DFT results

At the HSE06 level, Tl3Ac2NpTe6 (C2/m) shows a calculated E_gap of 1.5 eV.
According to r2SCAN, Ga₄La₃Si₄ (C2/m) has a mean La Bader volume of 23.5 Å^3, a mean Ga Bader volume of 19.3 Å^3 and a mean Si Bader volume of 22.1 Å^3.
At the r²SCAN+U level, Na2FeAlO4 (I-4) shows a highest magnetic moment on any atom of 3.80 μB, a J_s of 0.57 T and an E(lowest non-FM order) − E(FM) of 1 meV per magnetic atom.
At the r2SCAN level, Zn₂SiSe₄ (I-42m) shows a linear pressure coefficient of E_g of 127 meV/GPa, a calculated band-gap deformation potential dE_g/d ln V of -5.41 eV and an inverse volume compressibility of 42.7 GPa.